Task: estimate the r2SCAN result for the La-Pt-Au-Al compound La₂PtAuAl₆ (space group P4mm).
Answer: superconducting Tc (mu* = 0.10) 0.88 K and superconducting Tc (mu* = 0.16) 0.15 K

Task: estimate the PBEsol + SOC result for SnTaS2 (space group P63/mmc).
Answer: superconducting Tc (mu* = 0.10) 1.6 K and superconducting Tc (mu* = 0.16) 0.49 K

Q: What does r2SCAN give for C15 Laves phase BaPd₂?
A: The superconducting Tc (mu* = 0.10) is 0.00 K and the superconducting Tc (mu* = 0.16) is 0.00 K.

Task: estimate the r2SCAN result for La8As4PS3 (space group R-3m).
Answer: superconducting Tc (mu* = 0.10) 0.00 K and superconducting Tc (mu* = 0.16) 0.00 K

Task: estimate the r2SCAN result for scandium palladium germanide (ScPdGe) (space group P-62m).
Answer: superconducting Tc (mu* = 0.10) 3.7 K and superconducting Tc (mu* = 0.16) 1.7 K

Task: estimate the r2SCAN result for Sr3In5 (space group Cmcm).
Answer: superconducting Tc (mu* = 0.10) 0.00 K and superconducting Tc (mu* = 0.16) 0.00 K

Task: estimate the PBEsol + SOC result for Ba5Ga5Sn (space group P-6m2).
Answer: superconducting Tc (mu* = 0.10) 0.90 K and superconducting Tc (mu* = 0.16) 0.25 K

Q: What does PBEsol + SOC give for the Mo-Pt compound MoPt₂ (space group Immm)?
A: The superconducting Tc (mu* = 0.10) is 1.2 K and the superconducting Tc (mu* = 0.16) is 0.23 K.

Q: What does r2SCAN give for yttrium nickel gallium silicide (YNi₂GaSi) (space group P4/nmm)?
A: The superconducting Tc (mu* = 0.10) is 1.0 K and the superconducting Tc (mu* = 0.16) is 0.19 K.

Q: What does r2SCAN give for the Sr-Pd-In compound SrPdIn (space group Pnma)?
A: The superconducting Tc (mu* = 0.10) is 0.00 K and the superconducting Tc (mu* = 0.16) is 0.00 K.

Q: What does r2SCAN give for tin niobium sulfide (SnNbS₂) (space group P6₃/mmc)?
A: The superconducting Tc (mu* = 0.10) is 1.8 K and the superconducting Tc (mu* = 0.16) is 0.68 K.

Q: What does PBEsol + SOC give for Sr2Ir (space group Fm-3m)?
A: The superconducting Tc (mu* = 0.10) is 0.31 K and the superconducting Tc (mu* = 0.16) is 0.00 K.

Task: estimate the r2SCAN result for the Y-Mg-Cu compound Y₂MgCu₂ (space group P4/mbm).
Answer: superconducting Tc (mu* = 0.10) 4.2 K and superconducting Tc (mu* = 0.16) 2.2 K

Task: estimate the PBEsol + SOC result for the Nb-Au-In compound Nb₄AuIn (space group Cmmm).
Answer: superconducting Tc (mu* = 0.10) 1.3 K and superconducting Tc (mu* = 0.16) 0.26 K

Q: What does r2SCAN give for B2 WMo (space group Pm-3m)?
A: The superconducting Tc (mu* = 0.10) is 0.33 K and the superconducting Tc (mu* = 0.16) is 0.00 K.

Q: What does r2SCAN give for the Ba-Ca-Mg compound Ba₄CaMg₃ (space group Pmmm)?
A: The superconducting Tc (mu* = 0.10) is 0.32 K and the superconducting Tc (mu* = 0.16) is 0.00 K.